First-principles data

CsRbZrF6 (space group P-31c) | r2SCAN | in-plane electron effective mass m*_ab: 0.74 m_e | electron m* (∥ c): 0.67 m_e
RbAgLaCl5 (space group C2/c) | r2SCAN+rVV10 | electron effective mass at 4° from the c axis: 32 m_e
Cs2NbF6 (space group C2/m) | r2SCAN | effective mass of electrons along the crystallographic a axis: 22 m_e
CsRbK2Sb2O5 (space group Cm) | r2SCAN | electron effective mass along the b axis: 1.4 m_e | electron effective mass along a direction 4° from the reciprocal axis c*: 2.0 m_e | electron effective mass along a direction 4° from [100]: 2.3 m_e
C22H18N4O2 (space group P-1) | r2SCAN+rVV10 | electron effective mass along a direction 23° from [101]: 2.0 m_e | effective electron mass at 8° to the b* axis: 4.0 m_e | electron effective mass along a direction 7° from [10−1]: 6.2 m_e
WOCl3 (space group P42/mnm) | r2SCAN+U+rVV10 | electron m* (∥ c): 0.50 m_e
C10H20ClNO3 (space group Cc) | r2SCAN+rVV10 | m_e* along [101]: 43 m_e
Cr2SiO4 (space group Fddd) | r2SCAN+U | effective mass of electrons along the crystallographic a axis: 1.1 m_e | electron effective mass along the b axis: 1.7 m_e | electron m* (∥ c): 7.1 m_e
MnAt2O6 (space group P21) | r2SCAN+U | electron effective mass along the b axis: 0.79 m_e | electron effective mass along a direction 20° from [101]: 1.3 m_e | electron effective mass along a direction 9° from [10−1]: 1.4 m_e
C18H16Cl2N2O2 (space group P-1) | r2SCAN+rVV10 | effective mass of electrons along the crystallographic a axis: 1.0 m_e | electron effective mass along a direction 2° from the reciprocal axis c*: 30 m_e
CdNi2Cl6 (space group P-31m) | r2SCAN+U+rVV10 | in-plane electron effective mass m*_ab: 34 m_e
SrBi2F8 (space group C2/m) | r2SCAN | electron effective mass along a direction 3° from the reciprocal axis c*: 0.80 m_e | electron effective mass along the b axis: 1.4 m_e | electron effective mass along a direction 3° from [100]: 3.3 m_e
C10H9NO6Zn (space group P-1) | r2SCAN+rVV10 | electron effective mass along a direction 13° from [111]: 3.2 m_e | electron effective mass along a direction 22° from [100]: 4.7 m_e | electron effective mass at 17° from the c axis: 11 m_e
C6H10Cl6N4Sn (space group P21/c) | r2SCAN+rVV10 | electron effective mass along the b axis: 0.66 m_e | electron m* (∥ c): 1.9 m_e | conduction-band effective mass along the bc-plane normal: 12 m_e
AgHgPS4 (space group Pc) | r2SCAN | electron effective mass along a direction 12° from [100]: 0.29 m_e | electron effective mass along a direction 12° from the reciprocal axis c*: 0.33 m_e | electron effective mass along the b axis: 0.41 m_e
C14H11N3O2 (space group P-1) | r2SCAN+rVV10 | effective mass of electrons along the crystallographic a axis: 4.0 m_e
C11H13N5O4S (space group P-1) | r2SCAN+rVV10 | effective mass of conduction electrons along a direction inclined 28° to the reciprocal lattice vector a*: 8.6 m_e | electron effective mass at 16° from the c axis: 12 m_e | effective electron mass at 7° to the b* axis: 44 m_e
AgWAsO6 (space group P-31c) | r2SCAN | in-plane electron effective mass m*_ab: 0.47 m_e | electron m* (∥ c): 4.1 m_e
K2LiGeCl5 (space group Cmc21) | r2SCAN+rVV10 | effective mass of electrons along the crystallographic a axis: 1.3 m_e | electron m* (∥ c): 1.8 m_e
Na3NbF7 (space group Cm) | r2SCAN | electron effective mass at 2° from the c axis: 28 m_e
Rb2Li14Pb3O14 (space group Immm) | r2SCAN | effective mass of electrons along the crystallographic a axis: 0.45 m_e | electron effective mass along the b axis: 0.70 m_e | electron m* (∥ c): 0.74 m_e
TlTiO(PO4) (space group Pnna) | r2SCAN | electron effective mass along the b axis: 1.4 m_e | electron m* (∥ c): 3.5 m_e | effective mass of electrons along the crystallographic a axis: 11 m_e
(C4H6O2N2)(C2H2O4)·2H2O (space group P-1) | r2SCAN+rVV10 | electron effective mass along a direction 6° from [11−1]: 8.6 m_e | electron effective mass along a direction 24° from [1−1−1]: 19 m_e | electron effective mass along a direction 17° from [1−11]: 39 m_e
BaMgSi (space group Pnma) | r2SCAN | electron effective mass along the b axis: 0.44 m_e | effective mass of electrons along the crystallographic a axis: 0.71 m_e | electron m* (∥ c): 0.79 m_e
SrCrF6 (space group R-3) | r2SCAN+U | in-plane electron effective mass m*_ab: 10 m_e | electron m* (∥ c): 12 m_e
C14H15FN4O4 (space group P-1) | r2SCAN+rVV10 | effective mass of electrons along the crystallographic a axis: 3.6 m_e
CaLaON (space group P4/mmm) | r2SCAN | in-plane electron effective mass m*_ab: 0.29 m_e | electron m* (∥ c): 1.6 m_e
Ag3Mo3O9(AsO4) (space group P-1) | r2SCAN | electron effective mass along a direction 2° from [100]: 4.7 m_e | effective electron mass at 20° to the b* axis: 37 m_e
C13H8Br2INO (space group P-1) | r2SCAN+rVV10 | electron effective mass along a direction 6° from [100]: 3.3 m_e | effective electron mass at 11° to the b* axis: 13 m_e
KPbCl3 (space group Cmcm) | r2SCAN+rVV10 | effective mass of electrons along the crystallographic a axis: 0.39 m_e | electron m* (∥ c): 0.74 m_e | electron effective mass along the b axis: 2.4 m_e
SrCuAs (space group I41md) | r2SCAN | in-plane electron effective mass m*_ab: 0.65 m_e | electron m* (∥ c): 18 m_e
CsPbInBr6 (space group P312) | r2SCAN+rVV10 | in-plane electron effective mass m*_ab: 1.2 m_e | electron m* (∥ c): 0.86 m_e